Calculated properties

Pb3O4 (space group P2_1/c) / M06-HF / calculated band gap Eg: 8.47 eV [measured: Pb3O4 (P42/mbc): band gap = 2.1 eV (diffuse reflectance spectroscopy)]